Hf2FeCo6 in #12, (010) plane strained biaxially by +2% by PBEsol -> maximum first-shell bond length around iron 2.467 Å, ε⊥ (normal to the (010) plane) -1.833 %